First-principles data

crystal  space group  functional  result
ordered Mg0.5Hg0.5Se  P3m1, #156  r2SCAN+rVV10  volume 24.6 Å³/atom
FeNbSe3  P2_1/m, #11  r2SCAN+rVV10  formation energy -0.73 eV/atom